Calculated properties

According to vdW-DF-cx, HfSi$_{4}$W (space group Amm2, #38) has a conventional cell volume (Z = 2) of 181.1 Å³.
At the MACE-MPA-0 (machine-learned potential) level, AlInO$_{4}$Sr (space group R3m, #160) shows a conventional cell volume (hexagonal axes, Z = 3) of 291.0 Å³.
According to PBEsol, F$_{3}$FeNa (space group Cmcm, #63) has a conventional cell volume of 229.2 Å³ and a number of atoms in the cell of 20.
According to HSE06, Ag$_{2}$Ba$_{2}$BiSb (space group P$\bar{6}$m2, #187) has a conventional cell volume (6 atoms) of 196.4 Å³.
According to r2SCAN+U, MoO$_{2}$ (space group Fm$\bar{3}$m, #225) has a conventional cell volume (Z = 4) of 120.4 Å³.
At the MACE-MPA-0 (machine-learned potential) level, Co3PtPd8Ni4 (space group R3m) shows a conventional cell volume (hexagonal axes, 48 atoms) of 657.8 Å³.
At the PBEsol level, HfN$_{2}$Ti (space group P$\bar{6}$m2, #187) shows a conventional cell volume of 41.45 Å³, a number of formula units Z of 1 and a volume per atom of 10.36 Å³.
According to r2SCAN+D4, Ag$_{2}$Se (space group P4/nmm, #129) has a conventional cell volume of 141.2 Å³ and a number of formula units Z of 2.